## Y-123 (yttrium barium copper oxide)
r2SCAN meta-GGA results
pressure coefficient of the highest-frequency mode: 7.0 cm-1/GPa
Grüneisen parameter of the highest-frequency mode: 1.48
lowest mode gamma of vibrations at 50 cm-1 or higher: 0.91
volumetric elastic modulus: 121 GPa
measured: bulk modulus 103 GPa (oxygen-deficient O7-δ, high-pressure X-ray diffraction)

## Ti3Se4 (space group C2/m, #12)
r2SCAN meta-GGA results
pressure coefficient of the highest-frequency mode: 3.5 cm-1/GPa
Grüneisen parameter of the highest-frequency mode: 0.79
lowest mode gamma of vibrations at 50 cm-1 or higher: -0.1
volumetric elastic modulus: 68 GPa

## La5Ta2O12 (space group C2/m)
r2SCAN meta-GGA results
pressure coefficient of the highest-frequency mode: 4.4 cm-1/GPa
Grüneisen parameter of the highest-frequency mode: 0.86
lowest mode gamma of vibrations at 50 cm-1 or higher: 0.3
volumetric elastic modulus: 142 GPa

## alpha-copper pyrovanadate
r2SCAN meta-GGA results
pressure coefficient of the highest-frequency mode: 1.9 cm-1/GPa
Grüneisen parameter of the highest-frequency mode: 0.13
lowest mode gamma of vibrations at 50 cm-1 or higher: -3.7
volumetric elastic modulus: 68 GPa
measured: Cu2V2O7 (phase not stated): bulk modulus 64 GPa

## InGaS3 (space group Cmc21, #36)
r2SCAN+rVV10 results
pressure coefficient of the highest-frequency mode: 5.8 cm-1/GPa
Grüneisen parameter of the highest-frequency mode: 0.50
lowest mode gamma of vibrations at 50 cm-1 or higher: 0.0
volumetric elastic modulus: 34 GPa

## BiGeSbO6 (space group P312)
r2SCAN meta-GGA results
pressure coefficient of the highest-frequency mode: 4.6 cm-1/GPa
Grüneisen parameter of the highest-frequency mode: 1.01
lowest mode gamma of vibrations at 50 cm-1 or higher: 0.0
volumetric elastic modulus: 153 GPa

## DyNiP (space group P63/mmc, #194)
r2SCAN meta-GGA results
pressure coefficient of the highest-frequency mode: 4.5 cm-1/GPa
Grüneisen parameter of the highest-frequency mode: 1.68
lowest mode gamma of vibrations at 50 cm-1 or higher: 0.0
volumetric elastic modulus: 131 GPa